DFT results

Na3YF8 (space group Immm) | r²SCAN | energy above hull (E$_{hull}$): 77 meV atom⁻¹ | atomization energy per atom: 4.12 eV atom⁻¹ | electronic DOS g(E$_F$): 0.17 per eV per atom | unrenormalized Sommerfeld coefficient γ$_0$: 4.9 mJ/(mol K²) | ρ$_{calc}$: 3.31 g/cm³
Ba3SnO (space group Imma) | r2SCAN+rVV10 | energy above hull (E$_{hull}$): 0.0 meV atom⁻¹ | atomization energy per atom: 4.27 eV atom⁻¹ | electronic DOS g(E$_F$): 0.02 per eV per atom | unrenormalized Sommerfeld coefficient γ$_0$: 0.25 mJ/(mol K²) | ρ$_{calc}$: 5.65 g/cm³ | energy of formation including the spin-orbit interaction: -1.677 eV atom⁻¹
CaMgSn6 (space group P4/mmm) | r²SCAN | energy above hull (E$_{hull}$): 135 meV atom⁻¹ | atomization energy per atom: 3.04 eV atom⁻¹ | electronic DOS g(E$_F$): 0.35 per eV per atom | unrenormalized Sommerfeld coefficient γ$_0$: 6.64 mJ/(mol K²) | ρ$_{calc}$: 6.17 g/cm³ | energy of formation including the spin-orbit interaction: -0.116 eV atom⁻¹
orthorhombic GaLa$_2$Te (space group #63) | r2SCAN+rVV10 | energy above hull (E$_{hull}$): 36 meV atom⁻¹ | atomization energy per atom: 4.75 eV atom⁻¹ | electronic DOS g(E$_F$): 0.34 per eV per atom | unrenormalized Sommerfeld coefficient γ$_0$: 3.20 mJ/(mol K²) | ρ$_{calc}$: 6.35 g/cm³ | energy of formation including the spin-orbit interaction: -1.252 eV atom⁻¹
orthorhombic Zn$_8$Mg$_3$La$_3$ (space group #71) | r²SCAN | energy above hull (E$_{hull}$): 6 meV atom⁻¹ | atomization energy per atom: 2.38 eV atom⁻¹ | electronic DOS g(E$_F$): 0.62 per eV per atom | unrenormalized Sommerfeld coefficient γ$_0$: 20.4 mJ/(mol K²) | ρ$_{calc}$: 5.72 g/cm³
orthorhombic AlAu$_2$Mg$_6$ (space group #71) | r²SCAN | energy above hull (E$_{hull}$): 67 meV atom⁻¹ | atomization energy per atom: 2.62 eV atom⁻¹ | electronic DOS g(E$_F$): 0.30 per eV per atom | unrenormalized Sommerfeld coefficient γ$_0$: 6.39 mJ/(mol K²) | ρ$_{calc}$: 5.07 g/cm³ | energy of formation including the spin-orbit interaction: -0.334 eV atom⁻¹
tetragonal Ir$_2$CrMg (space group #123) | r²SCAN | energy above hull (E$_{hull}$): 10 meV atom⁻¹ | atomization energy per atom: 5.18 eV atom⁻¹ | electronic DOS g(E$_F$): 0.26 per eV per atom | unrenormalized Sommerfeld coefficient γ$_0$: 2.44 mJ/(mol K²) | ρ$_{calc}$: 13.5 g/cm³ | energy of formation including the spin-orbit interaction: -0.300 eV atom⁻¹
orthorhombic AlCu$_3$Ti (space group #63) | r²SCAN | energy above hull (E$_{hull}$): 19 meV atom⁻¹ | atomization energy per atom: 4.24 eV atom⁻¹ | electronic DOS g(E$_F$): 0.43 per eV per atom | unrenormalized Sommerfeld coefficient γ$_0$: 5.00 mJ/(mol K²) | ρ$_{calc}$: 6.79 g/cm³
AgAu2Sn4 (space group C2/m) | r²SCAN | energy above hull (E$_{hull}$): 42 meV atom⁻¹ | atomization energy per atom: 3.29 eV atom⁻¹ | electronic DOS g(E$_F$): 0.35 per eV per atom | unrenormalized Sommerfeld coefficient γ$_0$: 5.74 mJ/(mol K²) | ρ$_{calc}$: 9.57 g/cm³ | energy of formation including the spin-orbit interaction: -0.049 eV atom⁻¹
orthorhombic Th$_2$YP$_3$ (space group #71) | r²SCAN | energy above hull (E$_{hull}$): 11 meV atom⁻¹ | atomization energy per atom: 6.14 eV atom⁻¹ | electronic DOS g(E$_F$): 0.44 per eV per atom | unrenormalized Sommerfeld coefficient γ$_0$: 6.24 mJ/(mol K²) | ρ$_{calc}$: 7.28 g/cm³ | energy of formation including the spin-orbit interaction: -1.780 eV atom⁻¹
Ca12Rh5 (space group I4/m) | r²SCAN | energy above hull (E$_{hull}$): 69 meV atom⁻¹ | atomization energy per atom: 3.34 eV atom⁻¹ | electronic DOS g(E$_F$): 0.33 per eV per atom | unrenormalized Sommerfeld coefficient γ$_0$: 13.3 mJ/(mol K²) | ρ$_{calc}$: 3.69 g/cm³
Ni2GaGeO6 (space group R3) | r2SCAN+U | energy above hull (E$_{hull}$): 77 meV atom⁻¹ | electronic DOS g(E$_F$): 0.017 per eV per atom | unrenormalized Sommerfeld coefficient γ$_0$: 0.4 mJ/(mol K²) | ρ$_{calc}$: 6.23 g/cm³
monoclinic CuPd$_2$Y$_2$ (space group #12) | r²SCAN | energy above hull (E$_{hull}$): 44 meV atom⁻¹ | atomization energy per atom: 4.77 eV atom⁻¹ | electronic DOS g(E$_F$): 0.51 per eV per atom | unrenormalized Sommerfeld coefficient γ$_0$: 6.05 mJ/(mol K²) | ρ$_{calc}$: 7.49 g/cm³
rhombohedral Ga$_2$AgCu (space group #160) | r²SCAN | energy above hull (E$_{hull}$): 111 meV atom⁻¹ | atomization energy per atom: 3.07 eV atom⁻¹ | electronic DOS g(E$_F$): 0.30 per eV per atom | unrenormalized Sommerfeld coefficient γ$_0$: 2.88 mJ/(mol K²) | ρ$_{calc}$: 8.40 g/cm³
Th2Rh6B (space group Fm-3m) | r²SCAN | energy above hull (E$_{hull}$): 0.0 meV atom⁻¹ | atomization energy per atom: 6.56 eV atom⁻¹ | electronic DOS g(E$_F$): 0.74 per eV per atom | unrenormalized Sommerfeld coefficient γ$_0$: 15.66 mJ/(mol K²) | ρ$_{calc}$: 12.51 g/cm³ | energy of formation including the spin-orbit interaction: -0.930 eV atom⁻¹
tetragonal PtSr$_3$Ba (space group #107) | r2SCAN+rVV10 | energy above hull (E$_{hull}$): 0.0 meV atom⁻¹ | atomization energy per atom: 3.27 eV atom⁻¹ | electronic DOS g(E$_F$): 0.59 per eV per atom | unrenormalized Sommerfeld coefficient γ$_0$: 7.00 mJ/(mol K²) | ρ$_{calc}$: 4.27 g/cm³ | energy of formation including the spin-orbit interaction: -0.410 eV atom⁻¹
rhombohedral TaMn$_6$O$_{12}$ (space group #148) | r2SCAN+U | energy above hull (E$_{hull}$): 65 meV atom⁻¹ | electronic DOS g(E$_F$): 0.19 per eV per atom | unrenormalized Sommerfeld coefficient γ$_0$: 8.6 mJ/(mol K²) | ρ$_{calc}$: 5.78 g/cm³ | energy of formation including the spin-orbit interaction: -2.143 eV atom⁻¹
Nb3S5 (space group P1) | r²SCAN | energy above hull (E$_{hull}$): 0.0 meV atom⁻¹ | atomization energy per atom: 5.57 eV atom⁻¹ | electronic DOS g(E$_F$): 0.09 per eV per atom | unrenormalized Sommerfeld coefficient γ$_0$: 1.60 mJ/(mol K²) | ρ$_{calc}$: 4.95 g/cm³
PdAsSe (space group P21/c) | r²SCAN | energy above hull (E$_{hull}$): 19 meV atom⁻¹ | atomization energy per atom: 3.53 eV atom⁻¹ | electronic DOS g(E$_F$): 0.42 per eV per atom | unrenormalized Sommerfeld coefficient γ$_0$: 2.97 mJ/(mol K²) | ρ$_{calc}$: 7.22 g/cm³; vs lab value: PdAsSe (kalungaite, Pa-3): density 7.59 g/cm³ (calculated from X-ray cell, natural mineral)
orthorhombic Pd$_{14}$NiCo (space group #38) | r²SCAN | energy above hull (E$_{hull}$): 33 meV atom⁻¹ | atomization energy per atom: 4.16 eV atom⁻¹ | electronic DOS g(E$_F$): 1.06 per eV per atom | unrenormalized Sommerfeld coefficient γ$_0$: 40.0 mJ/(mol K²) | ρ$_{calc}$: 11.42 g/cm³
Y2Pt3 (space group C2/m) | r²SCAN | energy above hull (E$_{hull}$): 4 meV atom⁻¹ | atomization energy per atom: 6.32 eV atom⁻¹ | electronic DOS g(E$_F$): 0.50 per eV per atom | unrenormalized Sommerfeld coefficient γ$_0$: 5.85 mJ/(mol K²) | ρ$_{calc}$: 12.42 g/cm³ | energy of formation including the spin-orbit interaction: -1.230 eV atom⁻¹
orthorhombic In$_4$Rh$_2$LaSr (space group #38) | r²SCAN | energy above hull (E$_{hull}$): 2 meV atom⁻¹ | atomization energy per atom: 3.96 eV atom⁻¹ | electronic DOS g(E$_F$): 0.42 per eV per atom | unrenormalized Sommerfeld coefficient γ$_0$: 7.84 mJ/(mol K²) | ρ$_{calc}$: 7.88 g/cm³
cubic ZnAuLa$_2$ (space group #225) | r²SCAN | energy above hull (E$_{hull}$): 51 meV atom⁻¹ | atomization energy per atom: 3.75 eV atom⁻¹ | electronic DOS g(E$_F$): 0.71 per eV per atom | unrenormalized Sommerfeld coefficient γ$_0$: 6.72 mJ/(mol K²) | ρ$_{calc}$: 8.37 g/cm³ | energy of formation including the spin-orbit interaction: -0.574 eV atom⁻¹
PdPtAg (space group P3m1) | r²SCAN | energy above hull (E$_{hull}$): 28 meV atom⁻¹ | atomization energy per atom: 4.26 eV atom⁻¹ | electronic DOS g(E$_F$): 1.02 per eV per atom | unrenormalized Sommerfeld coefficient γ$_0$: 7.23 mJ/(mol K²) | ρ$_{calc}$: 14.47 g/cm³ | energy of formation including the spin-orbit interaction: -0.041 eV atom⁻¹
cubic Co$_4$Ag$_3$SrO$_{12}$ (space group #204) | r2SCAN+U | energy above hull (E$_{hull}$): 71 meV atom⁻¹ | electronic DOS g(E$_F$): 0.12 per eV per atom | unrenormalized Sommerfeld coefficient γ$_0$: 5.8 mJ/(mol K²) | ρ$_{calc}$: 6.81 g/cm³
SrMnZr2N4 (space group Cmcm) | r²SCAN | energy above hull (E$_{hull}$): 2 meV atom⁻¹ | atomization energy per atom: 5.89 eV atom⁻¹ | electronic DOS g(E$_F$): 0.16 per eV per atom | unrenormalized Sommerfeld coefficient γ$_0$: 3.04 mJ/(mol K²) | ρ$_{calc}$: 5.94 g/cm³
monoclinic Ga$_4$Ni$_2$Ca$_3$ (space group #12) | r²SCAN | energy above hull (E$_{hull}$): 49 meV atom⁻¹ | atomization energy per atom: 3.47 eV atom⁻¹ | electronic DOS g(E$_F$): 0.48 per eV per atom | unrenormalized Sommerfeld coefficient γ$_0$: 10.17 mJ/(mol K²) | ρ$_{calc}$: 4.70 g/cm³
La2Rh4InGa3 (space group P-4m2) | r²SCAN | energy above hull (E$_{hull}$): 33 meV atom⁻¹ | atomization energy per atom: 4.89 eV atom⁻¹ | electronic DOS g(E$_F$): 0.42 per eV per atom | unrenormalized Sommerfeld coefficient γ$_0$: 10.0 mJ/(mol K²) | ρ$_{calc}$: 8.61 g/cm³
orthorhombic PtAg$_3$F$_8$ (space group #21) | r²SCAN | energy above hull (E$_{hull}$): 59 meV atom⁻¹ | atomization energy per atom: 3.14 eV atom⁻¹ | electronic DOS g(E$_F$): 0.47 per eV per atom | unrenormalized Sommerfeld coefficient γ$_0$: 13.3 mJ/(mol K²) | ρ$_{calc}$: 5.29 g/cm³ | energy of formation including the spin-orbit interaction: -1.372 eV atom⁻¹
CaMg5Au6 (space group P2/m) | r²SCAN | energy above hull (E$_{hull}$): 29 meV atom⁻¹ | atomization energy per atom: 3.22 eV atom⁻¹ | electronic DOS g(E$_F$): 0.28 per eV per atom | unrenormalized Sommerfeld coefficient γ$_0$: 8.0 mJ/(mol K²) | ρ$_{calc}$: 10.02 g/cm³ | energy of formation including the spin-orbit interaction: -0.626 eV atom⁻¹
monoclinic Ga$_4$Mg$_2$Ca$_3$ (space group #12) | r²SCAN | energy above hull (E$_{hull}$): 40 meV atom⁻¹ | atomization energy per atom: 2.76 eV atom⁻¹ | electronic DOS g(E$_F$): 0.39 per eV per atom | unrenormalized Sommerfeld coefficient γ$_0$: 8.19 mJ/(mol K²) | ρ$_{calc}$: 3.44 g/cm³
tetragonal OsCsP (space group #129) | r2SCAN+rVV10 | energy above hull (E$_{hull}$): 0.0 meV atom⁻¹ | atomization energy per atom: 4.74 eV atom⁻¹ | electronic DOS g(E$_F$): 0.38 per eV per atom | unrenormalized Sommerfeld coefficient γ$_0$: 2.70 mJ/(mol K²) | ρ$_{calc}$: 6.06 g/cm³ | energy of formation including the spin-orbit interaction: -0.421 eV atom⁻¹